First-principles data

| Compound | Symmetry | Theory | Nonpolar reference energy per atom above the polar state [meV atom⁻¹] |
|---|---|---|---|
| potassium iodate | R3c, rhombohedral | DFT-r2SCAN | 237 |